crystal, space group, functional, theoretical Eg [eV]
LiCa2CuNi6O16, P1, r2SCAN+U, 0.11
NaHg2F6, C2/m, HSE06, 0.00